Crystal	Symmetry	Theory	Remark	Result
Ni$_3$Si$_2$Y$_2$	C2/m, no. 12	r2SCAN	-	elastic constant (C46) 0.6 GPa
F$_2$S	P4$_2$/mnm, no. 136	r²SCAN+rVV10	-	density 1.90 g/cm³; energy above competing phases 925 meV/atom; cohesive energy 2.22 eV/atom
Au$_2$BiCa$_5$	I4/mcm, no. 140	r2SCAN	-	states at Fermi level with spin-orbit coupling 0.57 per eV per atom
Mn$_2$O$_3$Ra	Immm, no. 71	r²SCAN+U	-	computed band gap 1.76 eV
Ge$_3$Te$_4$	P-3m1, no. 164	r²SCAN+rVV10	-	volume 28.6 Å³ per atom
Ag$_2$As$_4$Ba$_4$Mn$_2$O$_{17}$	P1, no. 1	r²SCAN+U	-	electrons per atom (filled shells, Ag 4d) 9.8; band centre from the valence band top (filled shells, Ag 4d) -2.62 eV; electrons per atom (filled shells, Ba 5p) 5.9; band centre from the valence band top (filled shells, Ba 5p) -11.67 eV; electrons per atom (filled shells, Mn 3d) 4.9; band centre from the valence band top (filled shells, Mn 3d) -3.89 eV
MgVO3	Cmcm	PBEsol+U	-	largest spin moment on one atom 1.046 μB
Au$_2$O$_5$Ru	Pnnm, no. 58	r2SCAN	-	density 8.79 g/cm³; energy above competing phases 110 meV/atom; cohesive energy 3.85 eV/atom
Nb$_3$Pt(100) (Pm-3n) on top of Mg$_2$NF(101) (I4$_1$/amd)	-	r²SCAN+rVV10	this method failed a lab check: work of separation	work of separation 1.86 J/m²
BaPt$_3$	R-3m, no. 166	r²SCAN+SOC	doubtful	mean Fermi velocity 5.028 10⁵ m/s
Ti5Ge3O	P63/mcm	r2SCAN	-	thermal expansion at 300 K (a) 7.4 ppm/K; thermal expansion at 300 K (b) 7.4 ppm/K; thermal expansion at 300 K (c) 15.5 ppm/K
F$_5$O$_2$Sc$_3$	Pnma, no. 62	r2SCAN	-	electron density of states mass 6.8 m_e; effective density of conduction states at 300 K 4.4e+20 per cm³; distance to the next conduction band 0.00 eV; hole mass 2.2 m_e; hole density of states mass 5.5 m_e; effective density of valence states at 300 K 3.2e+20 per cm³